HSEsol run on AgCu3Cl4 (space group I-42m) finished: average volume per atom = 20.6 Å^3/atom
r²SCAN+rVV10 run on orthorhombic antimony selenide finished: density = 5.74 g/cm^3, energy relative to competing phases = -51 meV per atom, atomisation energy per atom = 3.03 eV per atom; vs expt.: density = 5.81 g/cm³ (orthorhombic, 298 K), cohesive energy = 2.82 eV per atom (heats of formation)